Computed values

PaN(100) on ZrC(100) | r²SCAN+rVV10 | work of separation 3.93 J/m² | shortest distance across 2.43 Å | contact potential -0.879 eV